Calculated properties

We ran r²SCAN on LaCuGaAl2 in Imm2 and found that its mean La Bader volume is 22.6 Å^3, its mean Cu Bader volume is 21.7 Å^3, its mean Ga Bader volume is 21.1 Å^3 and its mean Al Bader volume is 15.7 Å^3.
When Ca3Ir3Ge8 in C2/m is calculated with r²SCAN, the mean Ca Bader volume is 12.8 Å^3, the mean Ir Bader volume is 23.5 Å^3 and the mean Ge Bader volume is 18.5 Å^3.
When monoclinic SrInSi in C2/m, No. 12 is calculated with r²SCAN, the mean Sr Bader volume is 20.4 Å^3, the mean In Bader volume is 31.5 Å^3 and the mean Si Bader volume is 27.2 Å^3.
When Y4ZrIr5 in P4/mmm is calculated with r²SCAN, the mean Y Bader volume is 13.7 Å^3, the mean Zr Bader volume is 12.3 Å^3 and the mean Ir Bader volume is 25.7 Å^3.
We ran r²SCAN on monoclinic Ac(CN2)Br in P21/m, No. 11 and found that its mean Ac Bader volume is 22.6 Å^3, its mean C Bader volume is 6.0 Å^3, its mean N Bader volume is 16.3 Å^3 and its mean Br Bader volume is 30.9 Å^3.
When trigonal barium zincate in P3121, No. 152 is calculated with r²SCAN, the mean Ba Bader volume is 24.7 Å^3, the mean Zn Bader volume is 11.3 Å^3 and the mean O Bader volume is 15.6 Å^3.
We ran r2SCAN+rVV10 on C12H9Cl2N5OZn2 in C2/c and found that its mean Zn Bader volume is 11.9 Å^3, its mean C Bader volume is 9.7 Å^3, its mean O Bader volume is 18.1 Å^3, its mean N Bader volume is 13.7 Å^3, its mean H Bader volume is 5.7 Å^3 and its mean Cl Bader volume is 34.5 Å^3.
When Fr3RuH7 in Fmm2 is calculated with r²SCAN, the mean Fr Bader volume is 40.6 Å^3, the mean Ru Bader volume is 17.5 Å^3 and the mean H Bader volume is 9.8 Å^3.
We ran r²SCAN on tetragonal ordered Zr0.2Ti0.8Ru in P4/mmm, No. 123 and found that its mean Zr Bader volume is 12.6 Å^3, its mean Ti Bader volume is 9.2 Å^3 and its mean Ru Bader volume is 20.1 Å^3.
We ran r2SCAN+rVV10 on monoclinic C8H9N3S in P21, No. 4 and found that its mean C Bader volume is 9.7 Å^3, its mean H Bader volume is 5.5 Å^3, its mean N Bader volume is 13.5 Å^3 and its mean S Bader volume is 24.9 Å^3.
We ran r²SCAN on monoclinic Y4AsS2 in C2/m, No. 12 and found that its mean Y Bader volume is 20.6 Å^3, its mean As Bader volume is 35.2 Å^3 and its mean S Bader volume is 28.0 Å^3.
When Ba2SrTcO6 in P21/c is calculated with r²SCAN, the mean Ba Bader volume is 23.7 Å^3, the mean Sr Bader volume is 15.3 Å^3, the mean Tc Bader volume is 8.8 Å^3 and the mean O Bader volume is 14.1 Å^3.